## a-Ge₃₄Te₆₆
HSE06 results
remark: a learned potential made the glass
calculated gap without tail states: 1.207 eV

## a-Ge₂₄Sb₁₂Se₆₄
HSE06 results
remark: a learned potential made the glass
calculated gap without tail states: 2.18 eV

## amorphous Ge27Si17As13Te43
HSE06 results
remark: a learned potential made the glass
calculated gap without tail states: 1.449 eV

## a-As₆Ge₁₆Se₆₉.₄Te₈.₆
HSE06 results
remark: a learned potential made the glass
calculated gap without tail states: 2.11 eV

## a-Ge₁₉Sb₁₃Se₅₉Si₉
HSE06 results
remark: a learned potential made the glass
calculated gap without tail states: 2.220 eV